Within r²SCAN + spin-orbit coupling, FeNi2Pd9 (P4/mmm) is found to have a local orbital moment on Fe for spin quantisation along the c axis of 0.054 μ_B, a local orbital moment on Ni for spin quantisation along the c axis of 0.093 μ_B, a m_orb(Fe) for M ∥ a of 0.052 μ_B and a m_orb(Ni) for M ∥ a of 0.092 μ_B.
K4PtO4 (C2/m) was studied in r²SCAN + spin-orbit coupling, where its orbital moment of Pt with magnetisation in the [−0.25 −0.53 1] direction equals 0.208 μ_B, its orbital moment of O with magnetisation in the [−0.25 −0.53 1] direction equals 0.029 μ_B, its orbital moment of Pt with magnetisation in the [−0.96 1 −0.29] direction equals 0.221 μ_B and its orbital moment of O with magnetisation in the [−0.96 1 −0.29] direction equals 0.032 μ_B.
Sc2MoFe3 (P63/mmc) was studied in r²SCAN + spin-orbit coupling, where its local orbital moment on Sc for spin quantisation along the c axis equals -0.004 μ_B and its m_orb(Sc) for M ∥ a equals 0.000 μ_B.
MnNi2Cu (I4/mmm) was studied in r²SCAN + spin-orbit coupling, where its local orbital moment on Ni for spin quantisation along the c axis equals 0.024 μ_B, its local orbital moment on Cu for spin quantisation along the c axis equals 0.002 μ_B and its m_orb(Cu) for M ∥ a equals 0.003 μ_B.
mu-Nb7Co6 was studied in r²SCAN + spin-orbit coupling, where its μ_orb of Co (spins ∥ b) equals 0.058 μ_B.
Within r²SCAN + spin-orbit coupling, MnFe2InC (C2/m) is found to have a μ_orb of Fe (spins ∥ b) of 0.047 μ_B.
Within r²SCAN + spin-orbit coupling, VMoPt4 (Pmmm) is found to have a local orbital moment on V for spin quantisation along the c axis of 0.068 μ_B and a m_orb(V) for M ∥ a of -0.006 μ_B.
CrFe4Co (P4/mmm) was studied in r²SCAN + spin-orbit coupling, where its local orbital moment on Co for spin quantisation along the c axis equals 0.061 μ_B and its m_orb(Co) for M ∥ a equals 0.063 μ_B.
FeRh2Ir (Cmmm) was studied in r²SCAN + spin-orbit coupling, where its local orbital moment on Ir for spin quantisation along the c axis equals -0.028 μ_B and its μ_orb of Ir (spins ∥ b) equals -0.025 μ_B.
TiFeGa5 (P4/mmm) was studied in r²SCAN + spin-orbit coupling, where its m_orb(Fe) for M ∥ a equals 0.051 μ_B.
Within r²SCAN + spin-orbit coupling, FeGa4Al (I4/mcm) is found to have a local orbital moment on Fe for spin quantisation along the c axis of 0.058 μ_B.
K4Mg3VF12 (Im-3m) was studied in r²SCAN + spin-orbit coupling, where its m_orb(V) for M ∥ a equals -0.025 μ_B.